DFT results

K3SbTe3Se (R3m), (11-20) surface
functional: r2SCAN+rVV10
surface energy: 0.29 J/m^2

molybdenum tetraboride (Immm, orthorhombic)
functional: DFT-r2SCAN
cell volume per atom: 8.5 Å3/atom

SrAs (P-62m)
functional: r2SCAN+rVV10 and r2SCAN
position of the strongest Raman peak: 206 1/cm
percentage share of the strongest Raman line in the spectrum's area: 75
Raman efficiency of the strongest peak: 19000 ×10⁻⁹ per cm per sr
spectrally integrated Raman efficiency (all bands): 25000 ×10⁻⁹ per cm per sr
average electronic dielectric constant: 7.36

K3Cr(O2)4 (I-42m)
functional: DFT-r2SCAN
magnetization: 0.069 T

zinc iron oxide (I4_1/amd, tetragonal)
functional: DFT-r2SCAN
largest single-site spin moment (m_max): 4.065 μ_B
median photon energy of the optical transitions: 4.547 eV
lab value: ZnFe2O4 (Fd-3m): ordered moment 4 μB (for Fe, 4.2 K)

indium orthoniobate (Cc, monoclinic)
functional: SevenNet-0 (machine-learned potential)
energy relative to the P2/c ordering: 48.04 meV per atom

CPb3 (P3m1, trigonal)
functional: DFT-HSE06
cell volume per atom: 26.6 Å3/atom

ThCr2Si2-type BaRh2As2 (I4/mmm)
functional: DFT-r2SCAN
⟨ε_2^inter⟩ (800–2500 nm): 17